Simulation summary

1. Ag-Al compound Ag3Al4 (I4mm): r²SCAN N_4d(EF) of Ag in states/(eV·Ag atom) 0.057, N_3p(EF) of Al in states/(eV·Al atom) 0.28
2. lanthanum palladium zinc phosphide (La2Pd4ZnP3) (P-4m2): r²SCAN N_5d(EF) of La in states/(eV·La atom) 0.61, N_4f(EF) of La in states/(eV·La atom) 0.11, N_4d(EF) of Pd in states/(eV·Pd atom) 0.27, N_3d(EF) of Zn in states/(eV·Zn atom) 0.010, N_3p(EF) of P in states/(eV·P atom) 0.38
3. zirconium rhodium germanide (ZrRh6Ge4) (P-6m2): r²SCAN N_4d(EF) of Zr in states/(eV·Zr atom) 0.56, N_4d(EF) of Rh in states/(eV·Rh atom) 0.45, N_4s(EF) of Ge in states/(eV·Ge atom) 0.039, N_4p(EF) of Ge in states/(eV·Ge atom) 0.14
4. Cr-Mn-Co compound CrMnCo2 (P4/mmm): r²SCAN N_3d(EF) of Cr in states/(eV·Cr atom) 1.64, N_3d(EF) of Mn in states/(eV·Mn atom) 0.66, N_3d(EF) of Co in states/(eV·Co atom) 0.50
5. Ca-Cu-In compound CaCu2In2 (C2/m): r²SCAN N_3d(EF) of Ca in states/(eV·Ca atom) 0.40, N_3d(EF) of Cu in states/(eV·Cu atom) 0.090, N_5s(EF) of In in states/(eV·In atom) 0.073, N_5p(EF) of In in states/(eV·In atom) 0.63
6. Ba-Ag-In compound BaAg10In2 (Fmmm): r²SCAN N_5d(EF) of Ba in states/(eV·Ba atom) 0.52, N_4d(EF) of Ag in states/(eV·Ag atom) 0.037, N_5s(EF) of In in states/(eV·In atom) 0.11, N_5p(EF) of In in states/(eV·In atom) 0.41
7. calcium boride (Ca2B5) (C2/c): r²SCAN N_3d(EF) of Ca in states/(eV·Ca atom) 0.43, N_2p(EF) of B in states/(eV·B atom) 0.17
8. Ti-Pd-Au-Zn compound TiPdAuZn (F-43m): r²SCAN N_3d(EF) of Ti in states/(eV·Ti atom) 1.87, N_4d(EF) of Pd in states/(eV·Pd atom) 0.33, N_5d(EF) of Au in states/(eV·Au atom) 0.17, N_3d(EF) of Zn in states/(eV·Zn atom) 0.008
9. strontium palladium platinum boride (Sr3Pd6PtB2) (R-3m): r²SCAN N_4d(EF) of Sr in states/(eV·Sr atom) 0.17, N_4d(EF) of Pd in states/(eV·Pd atom) 0.10, N_5d(EF) of Pt in states/(eV·Pt atom) 0.13, N_2p(EF) of B in states/(eV·B atom) 0.29
10. Zr-Ir-Pd compound Zr6Ir5Pd (P2/m): r²SCAN N_4d(EF) of Zr in states/(eV·Zr atom) 0.70, N_5d(EF) of Ir in states/(eV·Ir atom) 0.43, N_4d(EF) of Pd in states/(eV·Pd atom) 0.31
11. Pt2GeSi2 (P21/m): r²SCAN N_5d(EF) of Pt in states/(eV·Pt atom) 0.17, N_4s(EF) of Ge in states/(eV·Ge atom) 0.051, N_4p(EF) of Ge in states/(eV·Ge atom) 0.32, N_3p(EF) of Si in states/(eV·Si atom) 0.32
12. barium calcium iridium nitride (BaCaIr2N2) (P-4m2): r²SCAN N_5d(EF) of Ba in states/(eV·Ba atom) 0.19, N_3d(EF) of Ca in states/(eV·Ca atom) 0.13, N_5d(EF) of Ir in states/(eV·Ir atom) 0.42, N_2p(EF) of N in states/(eV·N atom) 0.20
13. La3YRu2 (C2/m): r²SCAN N_5d(EF) of La in states/(eV·La atom) 0.55, N_4f(EF) of La in states/(eV·La atom) 0.052, N_4d(EF) of Y in states/(eV·Y atom) 0.64, N_4d(EF) of Ru in states/(eV·Ru atom) 0.30
14. PtTe (R-3m): r2SCAN+rVV10 N_5d(EF) of Pt in states/(eV·Pt atom) 0.27, N_5s(EF) of Te in states/(eV·Te atom) 0.016, N_5p(EF) of Te in states/(eV·Te atom) 0.61
15. Ag-In-Sn compound AgIn5Sn (C2/c): r²SCAN N_4d(EF) of Ag in states/(eV·Ag atom) 0.052, N_5s(EF) of In in states/(eV·In atom) 0.12, N_5p(EF) of In in states/(eV·In atom) 0.31, N_5s(EF) of Sn in states/(eV·Sn atom) 0.096, N_5p(EF) of Sn in states/(eV·Sn atom) 0.36
16. Mn-Rh-Ir-Pt compound MnRhIrPt (Pmmm): r²SCAN N_3d(EF) of Mn in states/(eV·Mn atom) 0.32, N_4d(EF) of Rh in states/(eV·Rh atom) 0.73, N_5d(EF) of Ir in states/(eV·Ir atom) 0.85, N_5d(EF) of Pt in states/(eV·Pt atom) 0.40
17. scandium silicide (Sc11Si10) (I4/mmm): r²SCAN N_3d(EF) of Sc in states/(eV·Sc atom) 0.88, N_3p(EF) of Si in states/(eV·Si atom) 0.17
18. Ca3MgGa (Pm-3m): r²SCAN N_3d(EF) of Ca in states/(eV·Ca atom) 0.54, N_4s(EF) of Ga in states/(eV·Ga atom) 0.012, N_4p(EF) of Ga in states/(eV·Ga atom) 0.62
19. Sr-Rh-Pd-Ga compound SrRhPdGa2 (P4/nmm): r²SCAN N_4d(EF) of Sr in states/(eV·Sr atom) 0.36, N_4d(EF) of Rh in states/(eV·Rh atom) 0.48, N_4d(EF) of Pd in states/(eV·Pd atom) 0.29, N_4s(EF) of Ga in states/(eV·Ga atom) 0.064, N_4p(EF) of Ga in states/(eV·Ga atom) 0.51
20. Y-Pd-Ga compound YPdGa6 (P4/mmm): r²SCAN N_4d(EF) of Y in states/(eV·Y atom) 0.38, N_4d(EF) of Pd in states/(eV·Pd atom) 0.11, N_4s(EF) of Ga in states/(eV·Ga atom) 0.071, N_4p(EF) of Ga in states/(eV·Ga atom) 0.19
21. Au-Rh-In compound Au2RhIn (I-4m2): r²SCAN N_5d(EF) of Au in states/(eV·Au atom) 0.078, N_4d(EF) of Rh in states/(eV·Rh atom) 0.53, N_5s(EF) of In in states/(eV·In atom) 0.059, N_5p(EF) of In in states/(eV·In atom) 0.25
22. cesium calcium neptunium sulfide (Cs3CaNp3S8) (R-3m): r2SCAN+rVV10 N_3d(EF) of Ca in states/(eV·Ca atom) 0.017, N_6d(EF) of Np in states/(eV·Np atom) 0.066, N_5f(EF) of Np in states/(eV·Np atom) 1.16, N_3p(EF) of S in states/(eV·S atom) 0.030
23. strontium tin nitride (Sr7Sn3N2) (Cmmm): r²SCAN N_4d(EF) of Sr in states/(eV·Sr atom) 0.069, N_5s(EF) of Sn in states/(eV·Sn atom) 0.031, N_5p(EF) of Sn in states/(eV·Sn atom) 0.25, N_2p(EF) of N in states/(eV·N atom) 0.046
24. La-Pd-Ag compound La6Pd5Ag (Immm): r²SCAN N_5d(EF) of La in states/(eV·La atom) 1.04, N_4f(EF) of La in states/(eV·La atom) 0.12, N_4d(EF) of Pd in states/(eV·Pd atom) 0.19, N_4d(EF) of Ag in states/(eV·Ag atom) 0.075